V15CoC8 (space group #8) / r²SCAN / cell volume (Z = 2) 511.2 Å³
Ce3Ga3Ge2O10S3 (space group #190) / r2SCAN+D3 / cell volume 649.3 Å³ / number of formula units Z 2
La2ScGa (space group I4/mmm) / r²SCAN / cell volume 488.8 Å³ / number of atoms in the cell 16 / volume per atom 30.55 Å³
ScWP2 (space group #2) / r2SCAN+rVV10 / cell volume (Z = 4) 263.0 Å³
La5YSc2O12 (space group P1) / r²SCAN / cell volume (20 atoms) 321.8 Å³
Cs2Cd2SbBi (space group #99) / PBEsol / cell volume 218.5 Å³ / number of atoms in the cell 6
Hf2PtZn (space group P4mm) / MACE-MPA-0 (machine-learned potential) / cell volume 72.58 Å³ / number of formula units Z 1
AlTe (space group #194) / rev-vdW-DF2 / cell volume 251.3 Å³ / number of atoms in the cell 8
BaSrAuZn (space group #160) / vdW-DF3-opt1 / cell volume (hexagonal axes, Z = 3) 420.2 Å³
CuNiV4O12 (space group #5) / HSE06 / cell volume 474.8 Å³ / number of atoms in the cell 36
Cu2CdHfS4 (space group #42) / HSE06 / cell volume (32 atoms) 687.1 Å³ / volume per atom 21.47 Å³
ZrAl2Mn3 (space group #123) / PET-OMat-S (machine-learned potential) (remark: doubtful: it relaxed to a cell whose proportions differ from the given one's by over 8%) / cell volume (6 atoms) 85.94 Å³
HgHfF6 (space group #148) / HSE06 / cell volume (hexagonal axes) 476.0 Å³ / number of atoms in the cell 24
AgAuC2N2S2 (space group #31) / HSE06 / cell volume (Z = 2) 355.2 Å³
Y2Ag2Te3Se (space group P-3m1) / PBEsol / cell volume 421.8 Å³ / number of formula units Z 2
ZrTe3 (space group #123) / r²SCAN / cell volume 115.8 Å³ / number of formula units Z 1
4H-Ge / vdW-DF-cx / cell volume (8 atoms) 190.7 Å³
IrBi2 (space group P21/c) / PBEsol / cell volume 294.8 Å³ / number of atoms in the cell 12
PdPt3Al8 (space group Pm-3m) / PET-OMAD-S (machine-learned potential) / cell volume (12 atoms) 204.7 Å³
VGe2 (space group #180) / CHGNet 0.3.0 (machine-learned potential) / cell volume 135.2 Å³ / number of formula units Z 3 / volume per atom 15.02 Å³
double perovskite Y2CoMnO6 / r2SCAN+U+rVV10 / cell volume 217.8 Å³ / number of atoms in the cell 20
GeSeTe (space group #156) / optB88-vdW / cell volume 78.12 Å³ / number of formula units Z 1
InGa2Al3As6 (space group #156) / GFN1-xTB (tight binding) / cell volume 275.2 Å³ / number of formula units Z 1
GaGe2Bi (space group R3m) / r²SCAN / cell volume (hexagonal axes, Z = 3) 328.9 Å³